DFT results

Zr0.75Hf0.25O2 in P21/c, random alloy by hybrid DFT (HSE06) => calculated SOC-corrected band gap 5.27 eV, calculated direct band gap 5.33 eV, calculated band-gap bowing 0.31 eV